First-principles data

[r2SCAN] Nb₂Al (space group P4₂/mnm, no. 136): mean formation energy of a set of vacancies = 2.77 eV
[r2SCAN] Fe₂Co₅Ni₅ (space group P4/mmm, no. 123): mean formation energy of a set of vacancies = 1.68 eV